At the r2SCAN level, 193Ir Mössbauer spectroscopy of Li3Ca2IrO6 (C2/m) shows an Ir Mössbauer isomer shift with respect to iridium metal of -0.08 mm/s. According to r2SCAN, EuZrF7 (P2_1) has a main component V_zz of the EFG tensor at Zr of 2.04 ×10²¹ V/m², an EFG asymmetry parameter η at the Zr site of 0.71, an abs(C_Q) for Zr of 8.68 MHz and a highest NQR transition frequency for Zr of 2.41 MHz. At the r2SCAN with HSE06 band edges level, a Nb-on-Ti substitution (Nb(Ti)) in sphene (CaTiSiO5) (C2/c) (remark: further charges may be stable) shows an unpaired electron number in the q = +1 state of 0.00 and an unpaired electron number in the q = 0 state of 1. At the r2SCAN level, Fe5Sn (Cmmm) shows a reflectivity at 450 nm of 50 %, a reflectivity at 550 nm of 54 %, a reflectivity at 633 nm of 57 % and a reflectivity at 650 nm of 57 %. At the r2SCAN+D4 level, SiTeS (P2_1/c) shows a crystallographic density D_x of 3.64 g cm⁻³ and an energy relative to competing phases of 16 meV atom⁻¹. At the r2SCAN level, Cu2MnTi3Se8 (R-3m) shows a logarithmic volume derivative of the magnetic moment of 0.21 and a bulk modulus under hydrostatic loading of 75.2 GPa. At the r2SCAN+rVV10 level, R-3c Al2O3(0001) on Fm-3m SrF2(111) shows a work of interfacial separation of 1.06 J/m^2, a minimum interfacial distance of 1.80 Å and an interface dipole (ID) of 0.305 eV. According to MS-PBEl, a neutral Mg monovacancy (V(Mg)) (10-fold site) in Mg3La4Co2 (P2/m) (relative to the pure elements, supercell of 36 atoms) (remark: doubtful: it includes the strain energy of another functional's geometry) has an E_f of 1.3 eV. According to r2SCAN+rVV10, Y3CuAs2O2 (Amm2) has an E_f of -2.3 eV per atom. At the r2SCAN+rVV10 level, Ti5Si3(0001) grown on Pd(111) shows a work of interfacial separation of 4.97 J/m^2, a minimum interfacial distance of 2.39 Å and a work function of Ti5Si3 minus that of Pd of -2.17 eV. According to HSE06, CdHg3ZnS5 (R3m) has a theoretical band gap of 0.9 eV. According to r2SCAN+rVV10 shifted to the HSE06 gap, Rb3HoY2Se6 (C2/m) (remark: 4f levels left out) has a lowest photon energy with direct absorption coefficient α_dir ≥ 1 μm⁻¹ of 3.57 eV, a theoretical blueshift of the absorption onset from the bandgap of 0.81 eV, a lowest photon energy with direct absorption coefficient α_dir ≥ 10 μm⁻¹ of 3.63 eV, an α_direct at λ = 589 nm of 0.00 per μm and a limiting efficiency of a 0.5-micrometre-thick solar cell based on the direct absorption spectrum of 0.8 %. At the r2SCAN level, LaRu3B2 (P6/mmm) shows an average on-site force constant of La of 89 N/m, an average on-site force constant of Ru of 193 N/m and an average on-site force constant of B of 141 N/m. According to PBEsol, NaAl2S3I (Cm) has a shear modulus (VRH average) of 6.90 GPa, an aggregate Young's modulus Y (VRH) of 19.00 GPa, a Poisson's ratio (Voigt–Reuss–Hill average) of 0.377, a longitudinal acoustic velocity (polycrystalline average) of 3.581 km/s and a polycrystalline transverse sound velocity of 1.593 km/s. At the r2SCAN+rVV10 level, Pb2PdCl6 (P2_1/c) (evaluated at temperature T = 300 K) shows a κ_lat (a axis) of 0.68 W/m·K, a lattice thermal conductivity κ_l in the b direction of 0.60 W/m·K and a κ_L,c of 0.61 W/m·K. At the r2SCAN level, Sc2SnO2 (I4/mmm) shows a bulk modulus K of 80 GPa. According to r2SCAN, Al4NP3 (R3m) has an E_f of -0.7 eV per atom. At the r2SCAN level, YIr2Al2 (I4/mmm) shows an unscreened Drude ħω_p of 5.46 eV, a minimum principal-axis bare plasma energy ħω_p,min of 5.00 eV, a lowest plasmon excitation energy of 16.51 eV, a quasi-static Q_LSPR (−ε_1/ε_2) at 633 nm of 0.20, an α_s (opaque sample) of 37 % and a luminous transmittance of a 10 nm thick film of 23 %. At the r2SCAN level, PtAg3Au4 (I4/mmm) shows an imaginary part of the interband dielectric function at 3 eV of 8.4 and an imaginary part of the interband dielectric function at 5 eV of 5.0. According to r2SCAN+U+rVV10, Tl6Mn3Br14 (P1) has a ΔE_hull of 64 meV atom⁻¹, a crystallographic density D_x of 5.70 g cm⁻³ and a SOC-corrected formation energy of -0.922 eV per atom. At the r2SCAN+rVV10 level, an AlInP2(100) [zincblende (110)]/CuInSe2(110) heterostructure (remark: not checked against measurements) shows a hole barrier from AlInP2 into CuInSe2 of -0.65 eV and an electron barrier from CuInSe2 into AlInP2 of 1.14 eV. According to r2SCAN+rVV10, AgInP2Se6 (P-31c) has an avg. Bader charge (Ag) of 0.37 e, an avg. Bader charge (In) of 1.21 e, an avg. Bader charge (P) of 0.41 e and an avg. Bader charge (Se) of -0.40 e. According to r2SCAN, Na2Hf2ZrS6 (C2/m) has a CIELAB lightness L* of 46, an a* of 1, a CIELAB b* of -23 and a CIE 1976 a,b chroma of 23. At the PBEsol level, HfNbC2 (R3m) (remark: without LO-TO splitting) shows a highest optical phonon frequency at Γ of 688 cm-1. According to r2SCAN with spin–orbit coupling, Hf2Pd2InBi (I-42d) (remark: The undoped crystal's own electrons and holes change the coefficient by 10 μV/K or more up to 10¹⁹ per cm³ at 600 K and up to 10²⁰ at 900 K, and the second set's often at heavier doping and lower temperature too. Those values, of which some even have their sign reversed, hang on the gap, and on giving electrons and holes the same relaxation time. HSE06 gives these bands a gap of 0.46 eV) has a Seebeck coefficient α at 300 K without doping of -115 uV/K, a Seebeck coefficient α at 600 K without doping of -51 uV/K and a Seebeck coefficient α at 900 K without doping of -38 uV/K. At the r2SCAN+rVV10 level, a neutral Si vacancy in SbSiTe3 (R-3) (Si-rich) shows an E_f of 0.8 eV. According to r2SCAN, GdPtSb (F-43m) has a ΔE_hull of 0.0 meV atom⁻¹, an energy of cohesion of 5.38 eV per atom, a crystallographic density D_x of 10.81 g cm⁻³ and a SOC-corrected formation energy of -1.282 eV per atom. At the r2SCAN+rVV10 level, InGaAs2(112) [zincblende (110)] grown on AlInP2(100) [zincblende (110)], coincidence cell 3 shows a work of separation (WoS) of 1.85 J/m^2, a minimum distance across the interface of 2.37 Å and an interfacial dipole step Δ_dip of -0.19 eV. At the r2SCAN+rVV10 level, Pr2TiO5 (Pnma) shows an E_f of -3.6 eV per atom. According to r2SCAN+rVV10, C5H11Cl2O3V (P-1) has a stiffness coefficient c45 of 1.7 GPa, a stiffness coefficient c46 of 1.3 GPa and a stiffness coefficient c56 of -1.0 GPa. According to PET-MAD-S 1.6 (machine-learned potential), Th2NAsO (P3m1) (biaxially strained by +0.5% in the (0001) plane) has an E(ε) − E(0) of 0.628 meV atom⁻¹ and an average in-plane stress (tensile positive) of 1.008 GPa. At the r2SCAN level, Ti4WRu5 (P4/mmm) (remark: metallic, and in good metals electrons carry most of the heat) shows a bulk modulus divided by modulus of rigidity of 2.12, a longitudinal acoustic velocity of 6.32 km/s, a shear sound velocity of 3.40 km/s, a mean sound speed of 3.80 km/s, a Θ_D of 464 K and a minimum lattice thermal conductivity of 1.2 W/m·K.